| formula | symmetry | theory | result |
|---|---|---|---|
| S | C2221 | rev-vdW-DF2 | cell volume V (8 atoms) 192.9 Å³; volume per atom 24.11 Å³ |
| Li₂IrTl | F4̄3m | DFT-r2SCAN | unit cell volume 255.0 Å³; number of formula units Z 4; volume per atom 15.94 Å³ |